First-principles data

When KBa4Bi3O [I4/mcm] is calculated with r2SCAN+rVV10, the molar heat capacity at constant volume at 50 K is 134.1 J/(mol K), the molar heat capacity at constant volume at 100 K is 185.4 J/(mol K), the molar heat capacity at constant volume at 200 K is 211.5 J/(mol K), the molar heat capacity at constant volume at 298 K is 218.7 J/(mol K), the molar heat capacity at constant volume at 600 K is 223.2 J/(mol K) and the molar heat capacity at constant volume at 1000 K is 224.1 J/(mol K).

When LiV(PO4)F [P-1] is calculated with r2SCAN+U, the molar heat capacity at constant volume at 50 K is 13.6 J/(mol K), the molar heat capacity at constant volume at 100 K is 48.8 J/(mol K), the molar heat capacity at constant volume at 200 K is 104.8 J/(mol K), the molar heat capacity at constant volume at 298 K is 136.0 J/(mol K), the molar heat capacity at constant volume at 600 K is 176.0 J/(mol K) and the molar heat capacity at constant volume at 1000 K is 190.4 J/(mol K).

When Y$_{3}$NS$_{3}$ [Pnma] is calculated with r2SCAN, the molar heat capacity at constant volume at 50 K is 32.9 J/(mol K), the molar heat capacity at constant volume at 100 K is 86.1 J/(mol K), the molar heat capacity at constant volume at 200 K is 136.5 J/(mol K), the molar heat capacity at constant volume at 298 K is 154.7 J/(mol K), the molar heat capacity at constant volume at 600 K is 168.7 J/(mol K) and the molar heat capacity at constant volume at 1000 K is 172.2 J/(mol K).

We ran r2SCAN on monoclinic ZnAs$_{2}$ and found that its molar heat capacity at constant volume at 50 K is 21.6 J/(mol K), its molar heat capacity at constant volume at 100 K is 46.2 J/(mol K), its molar heat capacity at constant volume at 200 K is 64.8 J/(mol K), its molar heat capacity at constant volume at 298 K is 70.2 J/(mol K), its molar heat capacity at constant volume at 600 K is 73.5 J/(mol K) and its molar heat capacity at constant volume at 1000 K is 74.4 J/(mol K).

We ran r2SCAN+U on Zn$_{2}$VO(PO$_{4}$)$_{2}$ [I4cm] and found that its molar heat capacity at constant volume at 50 K is 46 J/(mol K), its molar heat capacity at constant volume at 100 K is 106 J/(mol K), its molar heat capacity at constant volume at 200 K is 186 J/(mol K), its molar heat capacity at constant volume at 298 K is 235 J/(mol K), its molar heat capacity at constant volume at 600 K is 304 J/(mol K) and its molar heat capacity at constant volume at 1000 K is 330 J/(mol K).

When MnSeS [R3m] is calculated with r2SCAN+rVV10, the molar heat capacity at constant volume at 50 K is 14.7 J/(mol K), the molar heat capacity at constant volume at 100 K is 38.7 J/(mol K), the molar heat capacity at constant volume at 200 K is 61.2 J/(mol K), the molar heat capacity at constant volume at 298 K is 68.1 J/(mol K), the molar heat capacity at constant volume at 600 K is 73.2 J/(mol K) and the molar heat capacity at constant volume at 1000 K is 74.1 J/(mol K).

When Hf$_{2}$TiPt$_{4}$Sb$_{4}$ [I$\bar{4}$2m] is calculated with r2SCAN, the molar heat capacity at constant volume at 50 K is 96 J/(mol K), the molar heat capacity at constant volume at 100 K is 194 J/(mol K), the molar heat capacity at constant volume at 200 K is 249 J/(mol K), the molar heat capacity at constant volume at 298 K is 262 J/(mol K), the molar heat capacity at constant volume at 600 K is 272 J/(mol K) and the molar heat capacity at constant volume at 1000 K is 273 J/(mol K).

We ran r2SCAN on β-MnNi and found that its molar heat capacity at constant volume at 50 K is 6.8 J/(mol K), its molar heat capacity at constant volume at 100 K is 25.4 J/(mol K), its molar heat capacity at constant volume at 200 K is 41.4 J/(mol K), its molar heat capacity at constant volume at 298 K is 45.8 J/(mol K), its molar heat capacity at constant volume at 600 K is 48.8 J/(mol K) and its molar heat capacity at constant volume at 1000 K is 49.4 J/(mol K).

When C15 NbCr$_{2}$ [Fd$\bar{3}$m] is calculated with r2SCAN, the molar heat capacity at constant volume at 50 K is 10.8 J/(mol K), the molar heat capacity at constant volume at 100 K is 37.2 J/(mol K), the molar heat capacity at constant volume at 200 K is 60.9 J/(mol K), the molar heat capacity at constant volume at 298 K is 68.1 J/(mol K), the molar heat capacity at constant volume at 600 K is 73.2 J/(mol K) and the molar heat capacity at constant volume at 1000 K is 74.1 J/(mol K). When it is measured, the heat capacity is 17.45 cal/(mol K) (298 K).

We ran r2SCAN on azurite (Cu$_{3}$(CO$_{3}$)$_{2}$(OH)$_{2}$) and found that its molar heat capacity at constant volume at 50 K is 39 J/(mol K), its molar heat capacity at constant volume at 100 K is 98 J/(mol K), its molar heat capacity at constant volume at 200 K is 174 J/(mol K), its molar heat capacity at constant volume at 298 K is 222 J/(mol K), its molar heat capacity at constant volume at 600 K is 298 J/(mol K) and its molar heat capacity at constant volume at 1000 K is 334 J/(mol K).

When Mn$_{2}$VGa [Fm$\bar{3}$m] is calculated with r2SCAN, the molar heat capacity at constant volume at 50 K is 19.6 J/(mol K), the molar heat capacity at constant volume at 100 K is 56.8 J/(mol K), the molar heat capacity at constant volume at 200 K is 85.2 J/(mol K), the molar heat capacity at constant volume at 298 K is 92.8 J/(mol K), the molar heat capacity at constant volume at 600 K is 98.0 J/(mol K) and the molar heat capacity at constant volume at 1000 K is 99.2 J/(mol K).

When Ta$_{4}$Rh$_{5}$Sb$_{5}$ [I$\bar{4}$] is calculated with r2SCAN, the molar heat capacity at constant volume at 50 K is 95 J/(mol K), the molar heat capacity at constant volume at 100 K is 225 J/(mol K), the molar heat capacity at constant volume at 200 K is 309 J/(mol K), the molar heat capacity at constant volume at 298 K is 330 J/(mol K), the molar heat capacity at constant volume at 600 K is 344 J/(mol K) and the molar heat capacity at constant volume at 1000 K is 347 J/(mol K).

We ran r2SCAN on Bi$_{2}$W$_{2}$O$_{9}$ [Pbcn] and found that its molar heat capacity at constant volume at 50 K is 55 J/(mol K), its molar heat capacity at constant volume at 100 K is 118 J/(mol K), its molar heat capacity at constant volume at 200 K is 204 J/(mol K), its molar heat capacity at constant volume at 298 K is 250 J/(mol K), its molar heat capacity at constant volume at 600 K is 299 J/(mol K) and its molar heat capacity at constant volume at 1000 K is 315 J/(mol K).

We ran r2SCAN+rVV10 on SnGeTe$_{3}$ [P$\bar{3}$1m] and found that its molar heat capacity at constant volume at 50 K is 66.5 J/(mol K), its molar heat capacity at constant volume at 100 K is 99.5 J/(mol K), its molar heat capacity at constant volume at 200 K is 116.5 J/(mol K), its molar heat capacity at constant volume at 298 K is 121.0 J/(mol K), its molar heat capacity at constant volume at 600 K is 124.0 J/(mol K) and its molar heat capacity at constant volume at 1000 K is 124.5 J/(mol K).

We ran r2SCAN+rVV10 on RbS$_{3}$ [P$\bar{1}$] and found that its molar heat capacity at constant volume at 50 K is 43.6 J/(mol K), its molar heat capacity at constant volume at 100 K is 65.6 J/(mol K), its molar heat capacity at constant volume at 200 K is 82.8 J/(mol K), its molar heat capacity at constant volume at 298 K is 90.0 J/(mol K), its molar heat capacity at constant volume at 600 K is 96.8 J/(mol K) and its molar heat capacity at constant volume at 1000 K is 98.8 J/(mol K).

We ran r2SCAN on AgWSbO$_{6}$ [P$\bar{3}$1c] and found that its molar heat capacity at constant volume at 50 K is 43.2 J/(mol K), its molar heat capacity at constant volume at 100 K is 79.2 J/(mol K), its molar heat capacity at constant volume at 200 K is 135.0 J/(mol K), its molar heat capacity at constant volume at 298 K is 169.2 J/(mol K), its molar heat capacity at constant volume at 600 K is 207.0 J/(mol K) and its molar heat capacity at constant volume at 1000 K is 217.8 J/(mol K).

When C$_{2}$H$_{6}$N$_{4}$O$_{4}$PRb [Fdd2] is calculated with r2SCAN+rVV10, the molar heat capacity at constant volume at 50 K is 50 J/(mol K), the molar heat capacity at constant volume at 100 K is 97 J/(mol K), the molar heat capacity at constant volume at 200 K is 158 J/(mol K), the molar heat capacity at constant volume at 298 K is 209 J/(mol K), the molar heat capacity at constant volume at 600 K is 306 J/(mol K) and the molar heat capacity at constant volume at 1000 K is 365 J/(mol K).

When Suzuki phase Na$_{6}$MnCl$_{8}$ is calculated with r2SCAN+U, the molar heat capacity at constant volume at 50 K is 112 J/(mol K), the molar heat capacity at constant volume at 100 K is 253 J/(mol K), the molar heat capacity at constant volume at 200 K is 338 J/(mol K), the molar heat capacity at constant volume at 298 K is 357 J/(mol K), the molar heat capacity at constant volume at 600 K is 369 J/(mol K) and the molar heat capacity at constant volume at 1000 K is 372 J/(mol K).

When SrZnCr$_{2}$O$_{8}$ [R$\bar{3}$] is calculated with r2SCAN, the molar heat capacity at constant volume at 50 K is 50 J/(mol K), the molar heat capacity at constant volume at 100 K is 112 J/(mol K), the molar heat capacity at constant volume at 200 K is 182 J/(mol K), the molar heat capacity at constant volume at 298 K is 220 J/(mol K), the molar heat capacity at constant volume at 600 K is 270 J/(mol K) and the molar heat capacity at constant volume at 1000 K is 287 J/(mol K).

When BaSi2As2 [P42mc] is calculated with r2SCAN+rVV10, the molar heat capacity at constant volume at 50 K is 38.0 J/(mol K), the molar heat capacity at constant volume at 100 K is 70.5 J/(mol K), the molar heat capacity at constant volume at 200 K is 101.0 J/(mol K), the molar heat capacity at constant volume at 298 K is 112.5 J/(mol K), the molar heat capacity at constant volume at 600 K is 121.5 J/(mol K) and the molar heat capacity at constant volume at 1000 K is 123.5 J/(mol K).

We ran r2SCAN on MgSnTeO$_{6}$ [P321] and found that its molar heat capacity at constant volume at 50 K is 16.2 J/(mol K), its molar heat capacity at constant volume at 100 K is 54.0 J/(mol K), its molar heat capacity at constant volume at 200 K is 121.5 J/(mol K), its molar heat capacity at constant volume at 298 K is 161.1 J/(mol K), its molar heat capacity at constant volume at 600 K is 204.3 J/(mol K) and its molar heat capacity at constant volume at 1000 K is 216.9 J/(mol K).

We ran r2SCAN on Ba2Cu2SeSF2 [P4mm] and found that its molar heat capacity at constant volume at 50 K is 76.0 J/(mol K), its molar heat capacity at constant volume at 100 K is 136.8 J/(mol K), its molar heat capacity at constant volume at 200 K is 178.4 J/(mol K), its molar heat capacity at constant volume at 298 K is 189.6 J/(mol K), its molar heat capacity at constant volume at 600 K is 196.8 J/(mol K) and its molar heat capacity at constant volume at 1000 K is 198.4 J/(mol K).

When GaAsSeS$_{3}$ [P1] is calculated with r2SCAN+rVV10, the molar heat capacity at constant volume at 50 K is 42.6 J/(mol K), the molar heat capacity at constant volume at 100 K is 81.0 J/(mol K), the molar heat capacity at constant volume at 200 K is 120.0 J/(mol K), the molar heat capacity at constant volume at 298 K is 134.4 J/(mol K), the molar heat capacity at constant volume at 600 K is 145.8 J/(mol K) and the molar heat capacity at constant volume at 1000 K is 148.2 J/(mol K).

When Rb$_{6}$IBr$_{5}$ [C2/m] is calculated with r2SCAN+rVV10, the molar heat capacity at constant volume at 50 K is 211 J/(mol K), the molar heat capacity at constant volume at 100 K is 272 J/(mol K), the molar heat capacity at constant volume at 200 K is 292 J/(mol K), the molar heat capacity at constant volume at 298 K is 296 J/(mol K), the molar heat capacity at constant volume at 600 K is 299 J/(mol K) and the molar heat capacity at constant volume at 1000 K is 299 J/(mol K).

When Li$_{3}$AlSiO$_{5}$ [Pna2$_{1}$] is calculated with r2SCAN, the molar heat capacity at constant volume at 50 K is 9 J/(mol K), the molar heat capacity at constant volume at 100 K is 43 J/(mol K), the molar heat capacity at constant volume at 200 K is 116 J/(mol K), the molar heat capacity at constant volume at 298 K is 162 J/(mol K), the molar heat capacity at constant volume at 600 K is 219 J/(mol K) and the molar heat capacity at constant volume at 1000 K is 238 J/(mol K).

When ordered Mg$_{0.5}$Zn$_{0.5}$F$_{2}$ [Pnc2] is calculated with r2SCAN, the molar heat capacity at constant volume at 50 K is 7.8 J/(mol K), the molar heat capacity at constant volume at 100 K is 26.4 J/(mol K), the molar heat capacity at constant volume at 200 K is 51.9 J/(mol K), the molar heat capacity at constant volume at 298 K is 62.4 J/(mol K), the molar heat capacity at constant volume at 600 K is 71.4 J/(mol K) and the molar heat capacity at constant volume at 1000 K is 73.5 J/(mol K).

We ran r2SCAN on zincblende AlP and found that its molar heat capacity at constant volume at 50 K is 5.0 J/(mol K), its molar heat capacity at constant volume at 100 K is 16.0 J/(mol K), its molar heat capacity at constant volume at 200 K is 33.2 J/(mol K), its molar heat capacity at constant volume at 298 K is 40.8 J/(mol K), its molar heat capacity at constant volume at 600 K is 47.4 J/(mol K) and its molar heat capacity at constant volume at 1000 K is 49.0 J/(mol K). In the lab, AlP (F-43m) shows a heat capacity of 42 J/(mol K) (zincblende, 298.15 K).

We ran r2SCAN on Sr$_{2}$SnO$_{2}$S$_{2}$ [C2/m] and found that its molar heat capacity at constant volume at 50 K is 40.6 J/(mol K), its molar heat capacity at constant volume at 100 K is 89.6 J/(mol K), its molar heat capacity at constant volume at 200 K is 135.8 J/(mol K), its molar heat capacity at constant volume at 298 K is 153.3 J/(mol K), its molar heat capacity at constant volume at 600 K is 168.7 J/(mol K) and its molar heat capacity at constant volume at 1000 K is 172.2 J/(mol K).

When Ca2(O2)F2 [C2/m] is calculated with r2SCAN, the molar heat capacity at constant volume at 50 K is 12.0 J/(mol K), the molar heat capacity at constant volume at 100 K is 52.8 J/(mol K), the molar heat capacity at constant volume at 200 K is 105.0 J/(mol K), the molar heat capacity at constant volume at 298 K is 124.8 J/(mol K), the molar heat capacity at constant volume at 600 K is 142.2 J/(mol K) and the molar heat capacity at constant volume at 1000 K is 147.0 J/(mol K).

When TiP$_{2}$S$_{8}$ [P$\bar{4}$n2] is calculated with r2SCAN+rVV10, the molar heat capacity at constant volume at 50 K is 52 J/(mol K), the molar heat capacity at constant volume at 100 K is 120 J/(mol K), the molar heat capacity at constant volume at 200 K is 197 J/(mol K), the molar heat capacity at constant volume at 298 K is 230 J/(mol K), the molar heat capacity at constant volume at 600 K is 261 J/(mol K) and the molar heat capacity at constant volume at 1000 K is 270 J/(mol K).

We ran r2SCAN on CrB-type MnB and found that its molar heat capacity at constant volume at 50 K is 1.4 J/(mol K), its molar heat capacity at constant volume at 100 K is 9.6 J/(mol K), its molar heat capacity at constant volume at 200 K is 25.4 J/(mol K), its molar heat capacity at constant volume at 298 K is 35.0 J/(mol K), its molar heat capacity at constant volume at 600 K is 45.2 J/(mol K) and its molar heat capacity at constant volume at 1000 K is 48.0 J/(mol K). Experimentally, MnB (orthorhombic, Pnma) has a heat capacity of 35.8 J/(mol K) (298.15 K).

When Zn$_{2}$ZrF$_{8}$ [C2/m] is calculated with r2SCAN, the molar heat capacity at constant volume at 50 K is 51 J/(mol K), the molar heat capacity at constant volume at 100 K is 122 J/(mol K), the molar heat capacity at constant volume at 200 K is 201 J/(mol K), the molar heat capacity at constant volume at 298 K is 234 J/(mol K), the molar heat capacity at constant volume at 600 K is 263 J/(mol K) and the molar heat capacity at constant volume at 1000 K is 271 J/(mol K).